Calculated properties

crystal, case, theory, remark, pair binding energy (isolated defects minus complex) for La(Hf)[+2] + Zr(Hf)[0] → (La(Hf)–Zr(Hf))[+2] [eV]
monoclinic HfO2, La(Hf)-Zr(Hf), PBE0, the host may rearrange around La_Hf(+2), -0.02